First-principles data

At the DFT-r2SCAN level, orthorhombic aluminum arsenate (space group Cmmm, orthorhombic) shows a net magnetic moment of 0.00 μB per atom.
According to DFT-PBE, antiperovskite Sc3SnC has a net magnetic moment of 0.00 μB per atom.